zinc-blende InP (space group F-43m) was studied in DFT-PBE, where its volume of the unit cell (8 atoms) equals 210.3 Å³ and its volume per atom equals 26.29 Å³. NbBiLi$_{2}$O$_{6}$ (space group R$\bar{3}$) was studied in DFT (LDA), where its volume of the unit cell (hexagonal axes) equals 326.6 Å³ and its number of formula units Z equals 3. Within DFT-r2SCAN, Li2AgCaF8 (space group C2/m) is found to have a volume of the unit cell of 301.9 Å³ and a number of formula units Z of 2. Within DFT-r2SCAN, MgNi2 (space group P63/mmc) is found to have a volume of the unit cell of 154.0 Å³, a number of formula units Z of 4 and a volume per atom of 12.83 Å³. Within vdW-DF2, SnO$_{2}$ (space group I$\bar{4}$) is found to have a volume of the unit cell of 603.1 Å³ and a number of formula units Z of 8. Within r2SCAN+D3(BJ), PO$_{2}$ (space group C2) is found to have a volume of the unit cell of 379.7 Å³, a number of formula units Z of 8 and a volume per atom of 15.82 Å³. Within DFT-r2SCAN, Al$_{3}$IrTa$_{2}$ (space group P6$_{3}$/mmc) is found to have a volume of the unit cell of 183.1 Å³ and a number of atoms in the cell of 12. CoTi$_{2}$S$_{3}$ (space group P6$_{3}$22) was studied in DFT-r2SCAN (remark: not the ground state), where its volume of the unit cell (12 atoms) equals 185.1 Å³ and its volume per atom equals 15.43 Å³. NaRb$_{5}$SOTe (space group P4mm) was studied in LAK, where its volume of the unit cell (Z = 1) equals 382.7 Å³ and its volume per atom equals 42.52 Å³. Within DFT-PBE, Cd$_{2}$CaSb$_{2}$ (space group C2/m) is found to have a volume of the unit cell (Z = 2) of 294.9 Å³ and a volume per atom of 29.49 Å³. Sn$_{2}$HfS$_{4}$ (space group C2/m) was studied in r2SCAN+rVV10, where its volume of the unit cell (Z = 2) equals 376.0 Å³. Within DFT-r2SCAN, InZnBa (space group P6$_{3}$/mmc) is found to have a volume of the unit cell (Z = 4) of 371.4 Å³ and a volume per atom of 30.95 Å³.